Calculated properties

## La3PdGe2 (Pnma)
DFT (r2SCAN) results
mean atomic volume: 27.5 Å3/atom